{"formula": "rhombohedral TeCl3F3", "sg": "R3, No. 146", "xc": "r2SCAN+D4", "crystal density [g/cm³]": 2.89, "formation energy ΔE_cp relative to the most competing phases [meV/atom]": 19}
{"formula": "tetragonal Ba2HgPdO4", "sg": "P4/mmm, No. 123", "xc": "r²SCAN", "crystal density [g/cm³]": 6.90, "cohesive energy [eV/atom]": 4.22}
{"formula": "rhombohedral ordered Cd0.5Zn0.5O", "sg": "R3m, No. 160", "xc": "GGA-PBEsol", "G_H [GPa]": 24.04, "aggregate Young's modulus Y (VRH) [GPa]": 67.52, "elastic tensor component C11 [GPa]": 151.0, "elastic tensor component C12 [GPa]": 89.90, "elastic tensor component C13 [GPa]": 94.62, "elastic tensor component C33 [GPa]": 212.4}
{"formula": "monoclinic (HF)4(ClF)", "sg": "P21, No. 4", "xc": "r2SCAN+D4", "crystal density [g/cm³]": 2.05, "formation energy ΔE_cp relative to the most competing phases [meV/atom]": 20}